{"compound": "Hf2TiC2", "space_group": "Pmmn", "method": "r2SCAN", "plasma frequency [eV]": 2.20, "root mean square (RMS) electron velocity on the Fermi surface [×10⁵ m/s]": 2.65, "product of resistivity and mean free path [×10⁻¹⁶ Ω m²]": 31.4, "lowest free-carrier plasma energy [eV]": 0.88, "maximum Drude plasma frequency [eV]": 2.94, "ρλ along the most favorable axis [×10⁻¹⁶ Ω m²]": 19.2}
{"compound": "Sr5Zn6", "space_group": "Cmmm", "method": "r2SCAN", "plasma frequency [eV]": 3.75, "root mean square (RMS) electron velocity on the Fermi surface [×10⁵ m/s]": 4.40, "product of resistivity and mean free path [×10⁻¹⁶ Ω m²]": 17.5, "lowest free-carrier plasma energy [eV]": 2.50, "maximum Drude plasma frequency [eV]": 4.53, "ρλ along the most favorable axis [×10⁻¹⁶ Ω m²]": 12.6}